DFT results

r2SCAN predicts that PbHfS3 (Pm-3m, cubic) has a volume of the unit cell of 120.5 Å³ and a number of atoms in the cell of 5.
r2SCAN gives α-MnMoO4-type CrVO4 (C2/m) a volume of the unit cell of 561.1 Å³ and a number of formula units Z of 8.
MS0 predicts that MgHfIrAl (F-43m, cubic) has a volume of the unit cell (Z = 4) of 262.9 Å³ and a volume per atom of 16.43 Å³.
SOGGA gives MgBi2O6 (P-421m) a volume of the unit cell (Z = 2) of 235.9 Å³.